Simulation summary

- TlPuTeO6 in Ima2, no. 46: r²SCAN+U unit cell volume 618.1 Å³, number of formula units Z 4
- GeTi3O8 in Cmmm, no. 65: rev-vdW-DF2 unit cell volume (24 atoms) 248.4 Å³, volume per atom 10.35 Å³
- SnO in P2_12_12_1, no. 19: r²SCAN unit cell volume (16 atoms) 314.4 Å³
- Ni2AuZn in Pmmn, no. 59: r²SCAN unit cell volume 102.6 Å³, number of atoms in the cell 8
- CrB-type CaSi in Cmcm, no. 63: PBE+D3(BJ) unit cell volume 185.7 Å³, number of atoms in the cell 8, volume per atom 23.21 Å³
- Cs2KRbAu2P2 in Pm, no. 6: GGA-PBEsol unit cell volume (8 atoms) 249.3 Å³
- VMn2Al in I4/mmm, no. 139: GGA-PBEsol (remark: doubtful) unit cell volume 94.63 Å³, number of atoms in the cell 8
- TaVO5 in I4mm, no. 107: GGA-PBE unit cell volume (14 atoms) 240.4 Å³
- B2NP in P3m1: HSEsol unit cell volume (4 atoms) 34.27 Å³
- PtCoSn in C2/m: MACE-MPA-0 (machine-learned potential) unit cell volume 188.2 Å³, number of atoms in the cell 12
- WMo3N4 in P-6m2, no. 187: MACE-MPA-0 (machine-learned potential) unit cell volume 158.9 Å³, number of atoms in the cell 16
- CaZrBi in P4/nmm, no. 129: r²SCAN+rVV10 unit cell volume (Z = 2) 165.2 Å³
- Ta3NbW2Ru2 in Pmm2, no. 25: r²SCAN unit cell volume 130.2 Å³, number of formula units Z 1
- LiH in P6_3/mmc, no. 194: vdW-DF unit cell volume (4 atoms) 38.95 Å³
- Al2O3 in Pnma, no. 62: r²SCAN (remark: doubtful: two programs disagree under PBEsol) unit cell volume 213.8 Å³, number of atoms in the cell 20
- GeSiN2O in P2_1, no. 4: SevenNet-l3i5 (machine-learned potential) unit cell volume (10 atoms) 131.3 Å³, volume per atom 13.13 Å³
- ZnO in F-43m, no. 216: rigid-ion Morse (force field) unit cell volume (Z = 4) 93.25 Å³
- Pd3As in Pnma, no. 62: r²SCAN unit cell volume 251.4 Å³, number of atoms in the cell 16
- GaAl2 in C2/m, no. 12: GGA-PBEsol unit cell volume 200.3 Å³, number of atoms in the cell 12
- OsTe2Br12 in C2/m, no. 12: r²SCAN+rVV10 unit cell volume (30 atoms) 976.4 Å³
- TlVF6 in R-3m, no. 166: rVV10 unit cell volume (hexagonal axes, 24 atoms) 368.0 Å³, volume per atom 15.33 Å³
- Rb2ZrTe3 in Cmcm, no. 63: GGA-PBE unit cell volume 1046 Å³, number of formula units Z 4
- MgZn2Se3 in Cmc2_1, no. 36: r²SCAN unit cell volume (Z = 4) 574.1 Å³
- TiVInC in P6_3mc, no. 186: r²SCAN+rVV10 unit cell volume 111.8 Å³, number of atoms in the cell 8, volume per atom 13.97 Å³
- Hf2NbC2N in P3m1, no. 156: r²SCAN unit cell volume 71.06 Å³, number of formula units Z 1, volume per atom 11.84 Å³
- Ta4TiN5 in P-6m2, no. 187: GGA-PBEsol unit cell volume (10 atoms) 104.5 Å³
- SrAl2GeO6 in P2_1, no. 4: r²SCAN unit cell volume 364.6 Å³, number of atoms in the cell 20
- Cr3Ga in Fm-3m, no. 225: r²SCAN unit cell volume (16 atoms) 217.0 Å³
- SbSO in I4/mmm, no. 139: r²SCAN unit cell volume (Z = 4) 208.3 Å³, volume per atom 17.36 Å³
- VMo in Fd-3m, no. 227: HSE unit cell volume 226.2 Å³, number of atoms in the cell 16
- NaBeAs in Pnma, no. 62: HSEsol unit cell volume (Z = 4) 190.0 Å³
- C16H20MnN8O6 in P-1, no. 2: r²SCAN+rVV10 unit cell volume (51 atoms) 464.1 Å³